Crystal & Space group & System & Theory & Remark & Calculated band-gap energy [eV] & experimental value \\
\hline
Pb3SnMgTe5 & R3m & -3% uniaxial strain along [11-20], other dimensions held & vdW-DF2 & - & 0.40 & - \\
Ag2Nb3Se6Te & Amm2, no. 38 & - & DFT (r2SCAN) & - & 0.00 & - \\
C2N4Si & Pn-3m, no. 224 & under 1 GPa & hybrid DFT (HSE06) & - & 5.58 & - \\
Mg4SeTe3 & I-42m, no. 121 & +1.6% biaxial (001) strain at constant perpendicular cell length & DFT-PBEsol & - & 2.05 & - \\
As3In4P & Pmm2, no. 25 & - & hybrid DFT (HSE06) & - & 0.64 & - \\
La3Rh2InGa2 & Amm2 & - & DFT-PBEsol & - & 0.00 & - \\
CdMn3N & Pm-3m, no. 221 & - & DFT-PBEsol & not the ground state & 0.00 & - \\
β-Co2As2O7 & C2/m & at 10 GPa & hybrid DFT (HSE06) & - & 3.74 & - \\
Co2NiSi & P4/mmm, no. 123 & - & hybrid DFT (HSE06) & - & 0.00 & - \\
Sb2ScY & R-3m, no. 166 & - & r2SCAN+rVV10 & - & 0.00 & - \\
AgCuS6Sc2Sn2 & Cm, no. 8 & uniaxial strain ∥ [100]: -1% & GW (G0W0@r2SCAN) & - & 1.47 & - \\
CaGe3S4 & Pm, no. 6 & +2.4% biaxial (010) strain at constant perpendicular cell length & evGW0@r2SCAN & - & 1.23 & - \\
GeN2Zn & R-3m, no. 166 & - & DFT (LDA) & - & 0.69 & GeN2Zn (orthorhombic, Pna21): band gap 3.3 eV \\
As2CsMg4P & P4/mmm, no. 123 & (100)-plane biaxial strain: -1% & r2SCAN+SOC & - & 1.62 & - \\
Se2Te6TiZr3 & P2/m, no. 10 & - & rev-vdW-DF2 & - & 0.00 & - \\
Nb2O5 & C2, no. 5 & - & DD-r2SCANH with spin-orbit coupling & - & 3.56 & Nb2O5 (amorphous): band gap 3.4 eV \\
C4O2Se4 & P2_1/c, no. 14 & (010)-plane biaxial strain: +1.5% & PBEsol+D3(BJ) & - & 2.51 & - \\
AlBN2 & Cm & +0.5% biaxial strain in the (010) plane & HSE12 & - & 3.96 & - \\
MgTe2O5 & Pbcn & - & r2SCANh & - & 3.38 & - \\
PdMn8 & I4/mmm & on the lattice of PdNi8 & DFT (r2SCAN) & - & 0.00 & - \\
Cd2PbRb2Se4 & C2/m, no. 12 & +3% strain along [010], no Poisson relaxation & DFT-PBEsol & - & 1.21 & - \\
MoTa2V3 & R-3m, no. 166 & - & HSE12s & - & 0.00 & - \\
As2BiCa3H3Zn3 & R3, no. 146 & - & hybrid DFT (HSE06) & - & 1.77 & - \\
Cl3KMn(100) surface & P4/mbm, no. 127 & thickness t = 10.3 Å & BLYP & not the ground state & 1.03 & - \\